Simulation summary

Formula & Symmetry & Theory & Result \\
\hline
Ti$_{2}$VO$_{5}$ & C2/c & r2SCAN+U & unit cell volume (32 atoms) 342.4 Å³; volume per atom 10.70 Å³ \\
MgSnSSe & R3m & DFT-LDA & unit cell volume (hexagonal axes, Z = 3) 260.1 Å³; volume per atom 21.67 Å³ \\
Ge$_{4}$C & R3m & r2SCAN+SOC & unit cell volume (hexagonal axes) 552.3 Å³; number of atoms in the cell 30 \\
Co$_{2}$AlSi & Immm & r2SCAN meta-GGA & unit cell volume (Z = 2) 86.37 Å³; volume per atom 10.80 Å³ \\
MnCu$_{3}$ & I4/mmm & r2SCAN meta-GGA & unit cell volume (Z = 2) 98.00 Å³ \\
antifluorite Li2Se & Fm-3m & DFT (PBEsol) & unit cell volume 210.3 Å³; number of formula units Z 4; volume per atom 17.53 Å³ \\
La$_{3}$Ru$_{2}$Sn$_{3}$ & C2/m & HSE06 hybrid DFT & unit cell volume 414.2 Å³; number of atoms in the cell 16 \\
TlAuS & Imma & r2SCAN+rVV10 & unit cell volume (Z = 4) 331.4 Å³; volume per atom 27.62 Å³ \\
LiScRhSb & F$\bar{4}$3m & HSE06 hybrid DFT & unit cell volume (16 atoms) 260.0 Å³; volume per atom 16.25 Å³ \\
Ba$_{4}$SiB$_{9}$N$_{9}$F$_{12}$ & P3 & r2SCAN meta-GGA & unit cell volume (Z = 1) 451.9 Å³ \\
NbWCr$_{2}$ & Fm$\bar{3}$m & r2SCAN meta-GGA & unit cell volume 225.8 Å³; number of formula units Z 4; volume per atom 14.11 Å³ \\
AlZr$_{4}$N$_{3}$ & P6$_{3}$/mmc & r2SCAN meta-GGA & unit cell volume (Z = 2) 227.4 Å³; volume per atom 14.21 Å³ \\
Si$_{2}$CN$_{4}$ & Aea2 & PET-OMAD-S (machine-learned potential) & unit cell volume 374.6 Å³; number of atoms in the cell 28 \\
Hf$_{5}$S$_{2}$Se$_{6}$Te$_{2}$ & P3m1 & rVV10 & unit cell volume (15 atoms) 393.1 Å³; volume per atom 26.21 Å³ \\
Zr$_{3}$HfTi$_{2}$GeSi$_{2}$ & Amm2 & DFT (PBEsol) & unit cell volume 322.3 Å³; number of formula units Z 2 \\
zinc-blende GaSb & F-43m & AFQMC & unit cell volume 224.9 Å³; number of formula units Z 4; volume per atom 28.11 Å³ \\